Q: What does G₀W₀@r2SCAN give for hexagonal Ga3AlN4 (P6_3mc, no. 186)?
A: The calculated E_g,dir − E_g (G0W0, no excitonic effects) is 0.00 eV.

Task: estimate the G₀W₀@r2SCAN result for orthorhombic Sc3BO6 (Pnma, no. 62).
Answer: calculated E_g,dir − E_g (G0W0, no excitonic effects) 0.20 eV

Q: What does G₀W₀@r2SCAN give for Ag3PTe4 (Pmn21)?
A: The calculated E_g,dir − E_g (G0W0, no excitonic effects) is 0.00 eV.